Calculated properties

URbOBr4 (C2/m, monoclinic) was studied in r2SCAN+rVV10, where its electron effective mass equals 17.00 m_0.
MoLa2O6 (C2/c, monoclinic) was studied in r2SCAN meta-GGA, where its electron effective mass equals 8.80 m_0.
RuMo2Se4 (P-1) was studied in r2SCAN meta-GGA, where its electron effective mass equals 0.74 m_0.
Al3In4P6As (R3m, rhombohedral) was studied in HSE12, where its electron effective mass equals 0.37 m_0.
Within r2SCAN+rVV10, C14H13AgF6N5P (P-1, triclinic) is found to have an electron effective mass of 4.20 m_0.
Within r2SCAN+U, PbMnSe2O8 (R32, rhombohedral) is found to have an electron effective mass of 0.66 m_0.
TlKS (P3m1, trigonal) was studied in PBEsol+D3(BJ), where its electron effective mass equals 0.26 m_0.
Sn5Ni5Nb4 (I-4, tetragonal) was studied in r2SCAN meta-GGA, where its electron effective mass equals 0.86 m_0.
Within r2SCAN+D3(BJ), C10H24P2O4 (C2/m, monoclinic) (under 2 GPa) (remark: doubtful: the k-points may have missed a band edge, or a crossing of bands) is found to have an electron effective mass of 2.71 m_0.
HgZnCd2SSe3 (Cm) was studied in DFT (PBEsol) (remark: doubtful: the gap is so narrow that the bands may be inverted), where its electron effective mass equals 0.04 m_0.
stannite SnZnCu2Se4 was studied in HSE06 + SOC, where its electron effective mass equals 0.10 m_0.
Within r2SCAN meta-GGA, orthorhombic Pr2SiO4Te is found to have an electron effective mass of 0.95 m_0.